Calculated properties

When In3MgSr (space group I-4m2) is calculated with DFT-r2SCAN, the spin polarisation of the current, negative for the minority spin is 0.00 %, the lowest plasma frequency of any direction is 3.11 eV, the highest plasma frequency of any direction is 4.75 eV, the resistivity times mean free path is 25.5 10⁻¹⁶ Ω m², the resistivity times mean free path, along the best axis is 20.9 10⁻¹⁶ Ω m² and the resistivity times mean free path, along the worst axis is 45.4 10⁻¹⁶ Ω m².

We ran DFT-r2SCAN on ZrAl4C4 (space group P-3m1) and found that its spin polarisation of the current, negative for the minority spin is 0.00 %, its lowest plasma frequency of any direction is 0.38 eV, its highest plasma frequency of any direction is 2.22 eV, its resistivity times mean free path is 60.1 10⁻¹⁶ Ω m², its resistivity times mean free path, along the best axis is 41.7 10⁻¹⁶ Ω m² and its resistivity times mean free path, along the worst axis is 517.2 10⁻¹⁶ Ω m².